{"compound": "ZrTi2Co6Ge3", "space_group": "Immm, orthorhombic", "method": "r2SCAN", "magnetic moment [μB/atom]": 0.50}
{"compound": "Sc2RhGe", "space_group": "P21/m, monoclinic", "method": "r2SCAN", "CIE L*": 76, "CIE a*": 1, "color parameter b*": 5, "CIE 1976 a,b chroma": 5}